## Ca2PI (R-3m)
r²SCAN+rVV10 results
cell volume V (hexagonal axes, 12 atoms): 350.8 Å³
volume per atom: 29.23 Å³